PtSeO4 (Cmcm) by DFT (LDA) -> V/N 11 Å³/atom
Ti2AlN (P63/mmc), dilute limit of Cr doping by DFT (r2SCAN) (remark: it replaces Al; with a chemical potential of -0.78 eV for the replaced atom) -> dissolution energy from the elemental solute 0.68 eV